First-principles data

| crystal | space group | method | result |
|---|---|---|---|
| HgAg2O4 | I4_1/a, no. 88 | DFT (r2SCAN) | minimum Ag–O interatomic distance 2.00 Å; minimum Hg–O interatomic distance 2.46 Å |
| YLi2AsO | P4/mmm, no. 123 | DFT (r2SCAN) | minimum Li–O interatomic distance 2.05 Å; minimum Y–O interatomic distance 2.28 Å; minimum Y–As interatomic distance 2.89 Å |
| Ga2Sr2Ba | Cmc2_1, no. 36 | r²SCAN+rVV10 | minimum Ga–Ga interatomic distance 2.65 Å; minimum Sr–Ga interatomic distance 3.27 Å; minimum Ba–Ga interatomic distance 3.36 Å |
| FeAlGe | P42/mmc | DFT (r2SCAN) | minimum Fe–Al interatomic distance 2.45 Å; minimum Fe–Ge interatomic distance 2.45 Å |